Computed values

Calculations on chalcopyrite CuAlS2 with r²SCAN+rVV10 yield a unit cell volume (Z = 4) of 290.9 Å³ and a volume per atom of 18.18 Å³. Calculations on monoclinic C6H4BBrO2 (#15) with HSE06+D3 yield a cell volume (Z = 4) of 683.0 Å³ and a volume per atom of 12.20 Å³. With DFT (r2SCAN), we obtain for wolframite-type MgWO4 (#13) a unit cell volume of 130.7 Å³ and a number of atoms in the cell of 12. With DFT (PBE), we obtain for tetragonal CsO2 a cell volume V of 144.0 Å³, a number of atoms in the cell of 6 and a volume per atom of 24.00 Å³. With MACE-MPA-0 (machine-learned potential), we obtain for cubic Zr4Co3NiBi4 (#215) a cell volume V of 241.3 Å³, a number of formula units Z of 1 and a volume per atom of 20.10 Å³. With MACE-MPA-0 (machine-learned potential), we obtain for Ru3Ir (Immm) a unit cell volume (Z = 2) of 116.8 Å³. With hybrid DFT (HSE06), we obtain for tetragonal Ag2ZnGeTe4 (#121) a cell volume of 493.7 Å³ and a number of atoms in the cell of 16. With WC, we obtain for orthorhombic FeMn3 (#47) (remark: doubtful) a cell volume V (4 atoms) of 41.33 Å³.